Computed values

[r2SCAN with spin–orbit coupling] C1 Co2 Cr1 Ga1 in P4/mmm, no. 123: C orbital magnetic moment (spin quantization axis along c) = -0.003 Bohr magnetons, Co orbital magnetic moment (spin quantization axis along a) = 0.044 Bohr magnetons, C orbital magnetic moment (spin quantization axis along a) = 0.001 Bohr magnetons